DFT results

RbCeMnSe3 (Cmcm) / r2SCAN+rVV10 / average partial charge on rubidium by Bader partitioning 0.82 e / average partial charge on cerium by Bader partitioning 1.79 e / average partial charge on manganese by Bader partitioning 1.02 e / average partial charge on selenium by Bader partitioning -1.21 e
Ni2Bi3Te (No. 12) / r2SCAN / average partial charge on nickel by Bader partitioning -0.16 e / average partial charge on bismuth by Bader partitioning 0.19 e / average partial charge on tellurium by Bader partitioning -0.23 e
RbAgPuSe3 (No. 63) / r2SCAN+rVV10 / average partial charge on rubidium by Bader partitioning 0.81 e / average partial charge on silver by Bader partitioning 0.18 e / average partial charge on plutonium by Bader partitioning 1.80 e / average partial charge on selenium by Bader partitioning -0.93 e
Ca6MgGa5 (No. 65) / r2SCAN / average partial charge on calcium by Bader partitioning 1.29 e / average partial charge on magnesium by Bader partitioning 0.13 e / average partial charge on gallium by Bader partitioning -1.57 e